DFT results

According to HSE, scheelite-type DyLiF4 (remark: 4f levels left out) has a theoretical least direct gap of 10.37 eV.
According to LDA, SnWO5 (I4mm) has a theoretical band gap of 2.27 eV.
At the r²SCAN level, Ca4HF8 (R-3m) shows a density of 3.18 g/cm³, an energy above competing phases of 29 meV/atom and a cohesive energy of 5.25 eV/atom.
According to r2SCAN+rVV10, MgAs (F-43m) has a volume of 27.2 Å³/atom.